DFT results

Crystal, Space group, Method, Result
Ni5B3, I4/mcm, r2SCAN, average Bader charge of Ni 0.16 e; average Bader charge of B -0.26 e
Ga2ZnSe2S2, C2, r2SCAN, average Bader charge of Zn 0.89 e; average Bader charge of Ga 1.20 e; average Bader charge of Se -0.74 e; average Bader charge of S -0.91 e
Ni5Ti3, P4/mmm, r2SCAN, average Bader charge of Ti 1.39 e; average Bader charge of Ni -0.83 e
VCrSe4, P2/m, r2SCAN+rVV10, average Bader charge of Cr 1.20 e; average Bader charge of V 1.44 e; average Bader charge of Se -0.66 e
PaRb5O5, C2/c, r2SCAN, average Bader charge of Rb 0.81 e; average Bader charge of Pa 2.77 e; average Bader charge of O -1.37 e
Cr8MnCu3Se16, R3m, r2SCAN, average Bader charge of Cu 0.50 e; average Bader charge of Mn 1.14 e; average Bader charge of Cr 1.25 e; average Bader charge of Se -0.79 e
Mn3VZr2, P6_3/mmc, r2SCAN, average Bader charge of Zr 1.12 e; average Bader charge of V 0.04 e; average Bader charge of Mn -0.76 e
CaLaNi4Ge2, P-6m2, r2SCAN, average Bader charge of Ca 1.40 e; average Bader charge of La 1.45 e; average Bader charge of Ni -0.49 e; average Bader charge of Ge -0.44 e